Computed values

formula	symmetry	method	result
InGa4N5	Imm2	DFT-r2SCAN	wavenumber of the lowest-lying optical phonon at the Brillouin zone centre (negative if imaginary) 98.14 cm^-1; mean linear thermal expansivity at 300 K 3.583 ×10⁻⁶ K⁻¹; Grüneisen coefficient at a temperature of 300 K 0.800; constant-pressure heat capacity (Cp) at 300 K 180.2 J/(mol K); absolute entropy at 298.15 K 175.7 J/(mol K)
CuCo4GaS8 (copper cobalt gallium sulfide)	F-43m	DFT-r2SCAN	Cv(50 K) 35 J/(mol K); Cv(100 K) 125 J/(mol K); Cv(200 K) 251 J/(mol K); Cv(298 K) 298 J/(mol K); Cv(600 K) 336 J/(mol K); Cv(1000 K) 344 J/(mol K)
C2 Hf4 S1 Si1	P-6m2	DFT-r2SCAN	convex hull distance ΔE_hull 82 meV/atom; cohesive energy of the solid 7.19 eV atom⁻¹; D(EF) 0.38 per eV per atom; unrenormalized Sommerfeld coefficient γ0 7.04 mJ/(mol K²); density 10.91 g/cm3; formation energy per atom including spin-orbit coupling -1.154 eV atom⁻¹
AuInSnSe3	Cmcm	r²SCAN+rVV10	Cv(50 K) 72.6 J/(mol K); Cv(100 K) 117.0 J/(mol K); Cv(200 K) 139.8 J/(mol K); Cv(298 K) 145.2 J/(mol K); Cv(600 K) 148.2 J/(mol K); Cv(1000 K) 149.4 J/(mol K)